Calculated properties

[HSE12s] tetragonal Rb2 Sn1 Sr1 Te4 (I-42m): atomic volume = 40.1 Å3/atom